Calculated properties

Q: What does r²SCAN give for MgMnRhCu [No. 119]?
A: The unscreened Drude ħω_p is 3.48 eV, the lowest bare plasma energy over all polarisations is 3.29 eV, the lowest bulk plasmon energy is 11.95 eV, the plasmonic quality factor −ε1/ε2 at 633 nm is 0.31, the solar absorptance of an opaque sample is 37 % and the T_vis of a 10 nm film is 22 %.

Q: What does r²SCAN give for V12AuAl3 [Pmmm]?
A: The mass density is 6.57 g cm⁻³.